First-principles data

MACE-MPA-0 (machine-learned potential) gives monoclinic Sc2Si2Se7 in C2/m, no. 12 a lowest ω_opt(Γ) (< 0 if imaginary) of -94.50 cm-1.

DFT (PBEsol) predicts that hexagonal VZr3C2N2 in P-6m2, no. 187 has a lowest ω_opt(Γ) (< 0 if imaginary) of 132.6 cm-1.

r2SCAN+D3(BJ) gives 1T-TaSe2 (-1% axial strain in the [1-100] direction) a lowest ω_opt(Γ) (< 0 if imaginary) of 153.7 cm-1.

DFT (PBEsol) predicts that CsNa2Bi in Pmmn has a lowest ω_opt(Γ) (< 0 if imaginary) of 37.75 cm-1.

MACE-MPA-0 (machine-learned potential) predicts that cubic IrTi3 in Fm-3m, no. 225 has a lowest ω_opt(Γ) (< 0 if imaginary) of 137.2 cm-1.

DFT (PBEsol) gives orthorhombic ordered GaAs0.6Sb0.4 in Imm2, no. 44 a lowest ω_opt(Γ) (< 0 if imaginary) of 47.61 cm-1, a lattice thermal conductivity (κxx + κyy + κzz)/3 at 300 K of 15.69 W/(m·K) and a mean phonon thermal conductivity κph at 300 K, excluding phonon-isotope scattering of 15.91 W/(m·K).

DFT (PBEsol) gives orthorhombic BeSr2As2 in Cmc2_1, no. 36 a lowest ω_opt(Γ) (< 0 if imaginary) of 64.03 cm-1.

DFT (PBEsol) gives orthorhombic ZrHf2Sc9 in Immm, no. 71 (-0.75% axial strain in the [010] direction) a lowest ω_opt(Γ) (< 0 if imaginary) of 76.80 cm-1.

DFT (PBEsol) predicts that orthorhombic CuPtLa2 in Amm2, no. 38 ((100) in-plane biaxial strain of -2.4%) has a lowest ω_opt(Γ) (< 0 if imaginary) of 70.37 cm-1.

HSE06 hybrid DFT predicts that orthorhombic Al2Ga2N3As in Pmm2, no. 25 has a lowest ω_opt(Γ) (< 0 if imaginary) of 99.45 cm-1.

optB88-vdW predicts that AuI in C2/m has a lowest ω_opt(Γ) (< 0 if imaginary) of 32.07 cm-1.

DFT (PBEsol) gives monoclinic Na2H2ClF3 in Pm, no. 6 ((001) in-plane biaxial strain of +1.5%) a lowest ω_opt(Γ) (< 0 if imaginary) of 58.92 cm-1.

r2SCAN meta-GGA predicts that trigonal Hg2MgSSe2 in P3m1, no. 156 has a lowest ω_opt(Γ) (< 0 if imaginary) of -86.72 cm-1.

r2SCAN meta-GGA predicts that rhombohedral InCdSbS in R3m, no. 160 has a lowest ω_opt(Γ) (< 0 if imaginary) of 37.02 cm-1.

HSE06 hybrid DFT predicts that monoclinic SnAuPd4 in C2/m, no. 12 (+1.5% axial strain in the [001] direction) has a lowest ω_opt(Γ) (< 0 if imaginary) of 93.93 cm-1.

PET-MAD-S 1.6 (machine-learned potential) predicts that orthorhombic Ta2Hf2CN3 in Pmmm, no. 47 has a lowest ω_opt(Γ) (< 0 if imaginary) of 27.49 cm-1.

DFT (PBEsol) predicts that monoclinic BaCO3 in P21/m (at 4 GPa) (remark: doubtful: it relaxed to a cell whose proportions differ from the given one's by over 8%) has a lowest ω_opt(Γ) (< 0 if imaginary) of 58.76 cm-1, an orientationally averaged electronic relative permittivity εr,∞ of 3.052 and a directionally averaged long-wavelength refractive index of 1.747. Experimentally, BaCO3 (witherite, Pnma) at ambient pressure has a refractive index of 1.6 (powder, pigment, direction-averaged).

HSE06+D3(BJ) gives orthorhombic CN6O in Pnma, no. 62 (at a pressure of 8 GPa) a lowest ω_opt(Γ) (< 0 if imaginary) of 49.30 cm-1.

HISS predicts that SrMn2C2 in I4/mmm has a lowest ω_opt(Γ) (< 0 if imaginary) of 76.28 cm-1.

PET-OMAD-S (machine-learned potential) predicts that InAl2P2Sb in P3m1 has a lowest ω_opt(Γ) (< 0 if imaginary) of 58.71 cm-1, a lattice thermal conductivity (κxx + κyy + κzz)/3 at 300 K of 8.678 W/(m·K), a κph(300 K) perpendicular to the c axis of 11.39 W/(m·K), a lattice thermal conductivity κL along c at 300 K of 3.264 W/(m·K) and a mean phonon thermal conductivity κph at 300 K, excluding phonon-isotope scattering of 8.686 W/(m·K).

rVV10 predicts that monoclinic Pb2MgI6 in C2/m, no. 12 (+3% axial strain in the [010] direction) has a lowest ω_opt(Γ) (< 0 if imaginary) of 13.56 cm-1.

DFT (PBEsol) gives cubic PtRhMnMg in F-43m, no. 216 a lowest ω_opt(Γ) (< 0 if imaginary) of 148.4 cm-1.

SevenNet-l3i5 (machine-learned potential) predicts that SrOs2O6 in P-31m has a lowest ω_opt(Γ) (< 0 if imaginary) of 98.97 cm-1.

r2SCAN meta-GGA gives rhombohedral ordered Cd0.4Hg0.4Zn0.2S in R3m, no. 160 ((0001) in-plane biaxial strain of -1.5%) a lowest ω_opt(Γ) (< 0 if imaginary) of 17.59 cm-1.

HSE06 hybrid DFT gives Ca2Pd3Ga in R-3m a lowest ω_opt(Γ) (< 0 if imaginary) of 80.75 cm-1.

DFT-LDA gives TaAs in I41md (+3% shear strain between [001] and [110]) a lowest ω_opt(Γ) (< 0 if imaginary) of 126.8 cm-1.

DFT (PBEsol) predicts that orthorhombic NiSi in Immm, no. 71 has a lowest ω_opt(Γ) (< 0 if imaginary) of -71.64 cm-1.

r2SCAN meta-GGA predicts that orthorhombic InAuNi in Imma, no. 74 (+3% [010] uniaxial strain, lateral dimensions fixed) has a lowest ω_opt(Γ) (< 0 if imaginary) of 21.82 cm-1.

DFT (PBEsol) gives LaYRhGe in Amm2 a lowest ω_opt(Γ) (< 0 if imaginary) of 34.23 cm-1, a dimensionless electron–phonon coupling λel-ph of 1.021 and an electron MFP at 300 K of 1.879 nm.

rVV10 predicts that orthorhombic ordered Zr1.5Ti1.5Te2 in Amm2, no. 38 (+2% [100] uniaxial strain, lateral dimensions fixed) has a lowest ω_opt(Γ) (< 0 if imaginary) of 56.92 cm-1.

r2SCAN meta-GGA predicts that HfCoNiSi3 in R3m (at 6 GPa) has a lowest ω_opt(Γ) (< 0 if imaginary) of 119.6 cm-1.

r2SCAN meta-GGA predicts that Fe2GaV in Fm-3m has a lowest ω_opt(Γ) (< 0 if imaginary) of 233.4 cm-1.